{"compound": "monoclinic ordered Hf0.5Zr0.5V5", "space_group": "#12", "system": "biaxially strained by -0.8% in the (001) plane", "method": "MACE-MPA-0 (machine-learned potential)", "average volume per atom [Å^3/atom]": 15}
{"compound": "tetragonal Sr2RhO4", "space_group": "#142", "method": "r2SCAN", "saturation magnetization [T]": 0.12, "spin polarisation P(EF) [%]": -100}